Computed values

Formula; Symmetry; Functional; Formation energy per atom [eV atom⁻¹]
Ba-Sr-Pt-Bi compound Ba3SrPtBi2; Immm; r2SCAN+rVV10; -0.99
C12H6Br4; C2/c; r2SCAN+rVV10; 0.07
Sc2PdSi3 (scandium palladium silicide); Cm; r²SCAN; -0.75
In2Al3P2As3; Imm2; PBEsol; -0.36